LiSn3I8 in R-3m by r2SCAN+rVV10 → optical absorption per unit volume of a small spherical particle in water between 400 and 700 nm 3.1 μm²/μm³, optical absorption per unit volume of a small spherical particle in water between 700 and 1350 nm 1.7 μm²/μm³
Ir2Mg2Sr in I4/mmm, tetragonal by r2SCAN → optical absorption per unit volume of a small spherical particle in water between 400 and 700 nm 12 μm²/μm³, optical absorption per unit volume of a small spherical particle in water between 700 and 1350 nm 3.6 μm²/μm³
La4YC10 in Fmmm by r2SCAN → optical absorption per unit volume of a small spherical particle in water between 400 and 700 nm 59 μm²/μm³, optical absorption per unit volume of a small spherical particle in water between 700 and 1350 nm 4.4 μm²/μm³
Cu2LaSn2 in P2_1/m, monoclinic by r2SCAN → optical absorption per unit volume of a small spherical particle in water between 400 and 700 nm 16 μm²/μm³, optical absorption per unit volume of a small spherical particle in water between 700 and 1350 nm 6.9 μm²/μm³
LaSr2Y in P4mm, tetragonal by r2SCAN → optical absorption per unit volume of a small spherical particle in water between 400 and 700 nm 34 μm²/μm³, optical absorption per unit volume of a small spherical particle in water between 700 and 1350 nm 6.4 μm²/μm³
YAgAs2 in Pnma by r2SCAN → optical absorption per unit volume of a small spherical particle in water between 400 and 700 nm 13 μm²/μm³, optical absorption per unit volume of a small spherical particle in water between 700 and 1350 nm 3.5 μm²/μm³
AgGa6Mg5 in Immm, orthorhombic by r2SCAN → optical absorption per unit volume of a small spherical particle in water between 400 and 700 nm 8.2 μm²/μm³, optical absorption per unit volume of a small spherical particle in water between 700 and 1350 nm 2.3 μm²/μm³
AsMg2Pd8 in P4/mmm, tetragonal by r2SCAN → optical absorption per unit volume of a small spherical particle in water between 400 and 700 nm 17 μm²/μm³, optical absorption per unit volume of a small spherical particle in water between 700 and 1350 nm 5.0 μm²/μm³
AcCuO3 in Pm-3m, cubic by r2SCAN → optical absorption per unit volume of a small spherical particle in water between 400 and 700 nm 41 μm²/μm³, optical absorption per unit volume of a small spherical particle in water between 700 and 1350 nm 7.4 μm²/μm³
MgMnZn4 in F-43m, cubic by r2SCAN → optical absorption per unit volume of a small spherical particle in water between 400 and 700 nm 11 μm²/μm³, optical absorption per unit volume of a small spherical particle in water between 700 and 1350 nm 3.7 μm²/μm³
Al7La3Pd2 in R-3m, rhombohedral by r2SCAN → optical absorption per unit volume of a small spherical particle in water between 400 and 700 nm 14 μm²/μm³, optical absorption per unit volume of a small spherical particle in water between 700 and 1350 nm 5.1 μm²/μm³
As3AuNi4Y2 in P-4m2, tetragonal by r2SCAN → optical absorption per unit volume of a small spherical particle in water between 400 and 700 nm 19 μm²/μm³, optical absorption per unit volume of a small spherical particle in water between 700 and 1350 nm 6.9 μm²/μm³